DFT results

ErFe2Co2B (Cmm2) by r2SCAN+DMFT at 600 K with a fixed double counting, paramagnetic, with an assumed rate for phonons -> DMFT resistivity at 600 K 103 micro-ohm cm